{"compound": "YHoN2", "space_group": "P4/mmm", "method": "DFT-PBEsol", "unit cell volume (4 atoms) [Å³]": 56.36}
{"compound": "NaCd30MoTe24Se8", "space_group": "Cmm2", "method": "r²SCAN+rVV10", "unit cell volume [Å³]": 4211, "number of formula units Z": 2}
{"compound": "KMoAl2F6", "space_group": "Fm-3m", "method": "DFT-PBE", "unit cell volume (Z = 4) [Å³]": 753.5}
{"compound": "SnHf2SiO8", "space_group": "P2", "method": "DFT-PBE", "unit cell volume [Å³]": 133.6, "number of formula units Z": 1}
{"compound": "CuPdSe2", "space_group": "C2/m", "method": "DFT (r2SCAN)", "unit cell volume [Å³]": 320.0, "number of atoms in the cell": 16}
{"compound": "half-Heusler TiPtSn", "space_group": "F-43m", "method": "r²SCAN+rVV10", "unit cell volume [Å³]": 235.1, "number of atoms in the cell": 12}
{"compound": "PtSe2", "space_group": "C2/m", "method": "PBE+D3(BJ)", "unit cell volume (6 atoms) [Å³]": 118.7, "volume per atom [Å³]": 19.78}
{"compound": "Sr2MgPbS4", "space_group": "P2/m", "method": "DFT-PBEsol", "unit cell volume [Å³]": 193.9, "number of formula units Z": 1, "volume per atom [Å³]": 24.24}
{"compound": "CoPd2Te6", "space_group": "P-31m", "method": "r²SCAN+rVV10", "unit cell volume (Z = 1) [Å³]": 214.3}
{"compound": "jeppeite (K2Ti6O13)", "space_group": "C2/m", "method": "r²SCAN0", "unit cell volume [Å³]": 522.5, "number of atoms in the cell": 42}
{"compound": "LiAuSb", "space_group": "P-43m", "method": "rev-vdW-DF2", "unit cell volume [Å³]": 274.1, "number of formula units Z": 4}
{"compound": "MgIn2S4", "space_group": "Fd-3m", "method": "DFT-PBEsol", "unit cell volume (Z = 8) [Å³]": 1243}